Calculated properties

Within MACE-MPA-0 (machine-learned potential), tetragonal tin niobium lead oxide (Sn2NbPbO6) in P4mm is found to have a volume of the conventional unit cell (Z = 1) of 154.1 Å³.

Within rigid-ion Morse (force field), TiSiO4 in P-3m1 is found to have a volume of the conventional unit cell (12 atoms) of 239.9 Å³ and a volume per atom of 19.99 Å³.

Within DFT-HSE06, rhombohedral Cu3Mg2SbO6 in R-3c is found to have a volume of the conventional unit cell (hexagonal axes) of 859.7 Å³ and a number of formula units Z of 6.

Within HSE06+D3, trigonal MgGa2Se4 (magnesium gallium selenide) in P-3m1 is found to have a volume of the conventional unit cell (Z = 1) of 162.0 Å³.

Within DFT-r2SCAN, Ba3Pd2Ag2 in Immm is found to have a volume of the conventional unit cell of 426.0 Å³ and a number of atoms in the cell of 14.

Within SevenNet-l3i5 (machine-learned potential), tetragonal Ti-Ru-Al compound TiRu2Al in P4/mmm is found to have a volume of the conventional unit cell (4 atoms) of 56.67 Å³ and a volume per atom of 14.17 Å³.

Within MACE-MPA-0 (machine-learned potential), tetragonal ordered InAs0.5P0.5 in P4/mmm is found to have a volume of the conventional unit cell (4 atoms) of 88.87 Å³ and a volume per atom of 22.22 Å³.

Within r2SCAN+D4, triclinic ZnIn3AsTe4 in P1 is found to have a volume of the conventional unit cell of 292.1 Å³ and a number of atoms in the cell of 9.

Ta5C3As2 in R-3m was studied in PET-OMat-S (machine-learned potential), where its volume of the conventional unit cell (hexagonal axes) equals 411.5 Å³ and its number of atoms in the cell equals 30.

monoclinic strontium copper magnesium oxide (Sr7Cu8MgO16) in C2/m was studied in HSEsol, where its volume of the conventional unit cell equals 794.2 Å³ and its number of atoms in the cell equals 64.

cubic HfO2 (hafnium dioxide) in Pa-3 was studied in DFT-r2SCAN, where its volume of the conventional unit cell equals 137.4 Å³, its number of formula units Z equals 4 and its volume per atom equals 11.45 Å³.

Within DFT-PBEsol, Mg3CdO4 in Cmmm is found to have a volume of the conventional unit cell of 165.8 Å³ and a number of atoms in the cell of 16.